Calculated properties

URuB4 in Cmmm, neutral B vacancy (V_B), Wyckoff 4j, x = 0, y = 0.41, z = 0.5, boron-rich growth by r2SCAN -> unrelaxed formation energy 1.97 eV, change of net moment 0.2 μB
Hf4TiN4 in I4/m, neutral Hf vacancy, Hf-rich by r2SCAN -> unrelaxed formation energy 3.57 eV